DFT results

DFT-r2SCAN gives NdCr4Al8 (space group I4/mmm) a hull distance of 4 meV atom⁻¹, a total DOS at the Fermi energy of 0.27 per eV per atom, an unrenormalised electronic heat capacity coefficient of 8.2 mJ/(mol K²), a D_calc of 4.38 g/cm^3 and a net magnetic moment excluding 4f moments of 0.00 μB per formula unit.